When CSi3 (space group Pmmn, no. 59) is calculated with r²SCAN, the volume of the conventional unit cell is 118.3 Å³ and the number of formula units Z is 2.
When LaFe2Si (space group C2/m, no. 12) is calculated with PBEsol (remark: doubtful: it relaxed to a cell whose proportions differ from the given one's by over 8%), the cell volume V (8 atoms) is 142.0 Å³.
We ran r²SCAN on Ti2CuPb (space group P4/mmm, no. 123) and found that its cell volume V is 68.28 Å³ and its number of atoms in the cell is 4.
We ran PBEsol on Ni2WSn (space group Fm-3m, no. 225) and found that its cell volume (Z = 4) is 221.7 Å³.
We ran PBEsol on IrRhP2S2 (space group P2_1, no. 4) and found that its volume of the conventional unit cell (Z = 2) is 177.9 Å³.
When elpasolite Cs2KCrF6 is calculated with r2SCAN+U, the volume of the unit cell (40 atoms) is 727.6 Å³.
We ran r²SCAN on Mg2HF3 (space group Amm2) and found that its unit cell volume (12 atoms) is 128.4 Å³.
We ran r2SCAN+rVV10 on ZnBiTe (space group Pmn2_1, no. 31) and found that its unit-cell volume (Z = 2) is 164.4 Å³.
We ran PBEsol on post-perovskite Ga2O3 and found that its unit cell volume is 185.4 Å³ and its number of atoms in the cell is 20.
We ran r²SCAN on PbGa2 (space group I4/mmm, no. 139) and found that its cell volume V (6 atoms) is 137.4 Å³ and its volume per atom is 22.90 Å³.
We ran r²SCAN on NaNbTeS (space group P2_1/m, no. 11) and found that its cell volume (Z = 2) is 179.3 Å³.
We ran rev-vdW-DF2 on NaCl and found that its unit cell volume is 177.5 Å³ and its number of formula units Z is 4.
When SrCdGeSe4 (space group Ama2, no. 40) is calculated with r²SCAN, the cell volume is 793.2 Å³ and the number of formula units Z is 4.
We ran SevenNet-l3i5 (machine-learned potential) on Si and found that its conventional cell volume is 163.4 Å³ and its number of atoms in the cell is 8.
We ran optB88-vdW on Ag6BiAsO8 (space group R3) (remark: doubtful: it relaxed to a cell whose proportions differ from the given one's by over 8%) and found that its cell volume V (hexagonal axes) is 725.3 Å³ and its number of formula units Z is 3.
We ran PET-OMat-S (machine-learned potential) on AlBN2 (space group P3m1, no. 156) and found that its cell volume V is 33.44 Å³ and its number of formula units Z is 1.
When CaC2O2N2 (space group R3c, no. 161) is calculated with r²SCAN, the volume of the conventional unit cell (hexagonal axes, 126 atoms) is 1383 Å³.
When UNpWB6 (space group P6mm, no. 183) is calculated with r²SCAN, the conventional cell volume (9 atoms) is 93.24 Å³ and the volume per atom is 10.36 Å³.
When TaZrC2 (space group C2/m, no. 12) is calculated with PBEsol, the volume of the unit cell is 282.5 Å³, the number of atoms in the cell is 24 and the volume per atom is 11.77 Å³.
We ran PET-OMAD-S (machine-learned potential) on Cd4HgZnTe6 (space group P3m1, no. 156) and found that its cell volume V is 399.2 Å³ and its number of atoms in the cell is 12.
When BeAg2SiC2 (space group P-6m2, no. 187) is calculated with rev-vdW-DF2, the unit-cell volume (Z = 1) is 77.03 Å³.
When Zr3PS4 (space group R-3m) is calculated with r²SCAN, the volume of the unit cell (hexagonal axes) is 541.2 Å³, the number of formula units Z is 3 and the volume per atom is 22.55 Å³.
When CoAg3C6As6 (space group P-31m, no. 162) is calculated with PET-OMat-S (machine-learned potential), the unit cell volume (16 atoms) is 384.0 Å³ and the volume per atom is 24.00 Å³.
We ran PBE on Fe5CoP2 (space group C2, no. 5) and found that its conventional cell volume (Z = 4) is 356.2 Å³.